Calculated properties

- Na₂Be₂Si₃O₉ (space group No. 62): r2SCAN dimensionless Fröhlich coupling strength for electrons 3.25, e⁻ polaron binding energy 203 meV, electron-polaron mass m_pol 1.0 m_e, Fröhlich α (holes) 8.51, averaged LO-phonon energy E_LO 60 meV
- intermetallic Ca₂AgAu (space group No. 26): r2SCAN plasma energy ħω_p 4.16 eV, RMS Fermi velocity 5.91 ×10⁵ m/s, ρ_0 × λ 17.9 ×10⁻¹⁶ Ω m², minimum plasma frequency 3.50 eV, largest principal plasma frequency 4.57 eV, ρλ along the most favorable axis 14.8 ×10⁻¹⁶ Ω m²
- Hf₀.₂₆₂Sn₀.₇₃₈O₂ (space group No. 136), chemically disordered alloy: r2SCAN alloy mixing energy E_mix 11.7 meV per atom, ΔH_mix/[x(1 − x)] 0.181 eV per shared site, density 7.53 g cm⁻³, volume in excess of the Vegard's law prediction 0.2 %
- erbium nickel telluride (Er₇Ni₂Te₂) (space group No. 44): r2SCAN+rVV10 density 9.35 g cm⁻³, decomposition energy ΔE_d (compound minus competing phases) -9 meV per atom, density of states at the Fermi energy 0.69 per eV per atom
- strontium calcium yttrium sulfide (SrCaY₂S₄) (space group No. 10): r2SCAN compression modulus 76 GPa
- barium titanium oxide (BaTi₂O₄) (space group No. 227): a learned potential, on a structure that the potential relaxed and DFT didn't volume after relaxation with a machine-learning interatomic potential instead of DFT 14.01 Å^3/atom, formation energy from a machine-learning potential on its own relaxed structure without DFT relaxation -2.957 eV/atom, MLIP energy above competing phases (MLIP-relaxed structure, no DFT relaxation) 289 meV per atom
- rubidium sodium iridium oxide (Rb₃Na₂IrO₆) (space group No. 12): HSE06 computed minimum vertical gap between the valence and conduction bands 1.00 eV
- δ-Ni₂Al₃: r2SCAN average vibrational frequency of the nickel atoms 210 cm-1, average vibrational frequency of the aluminum atoms 289 cm-1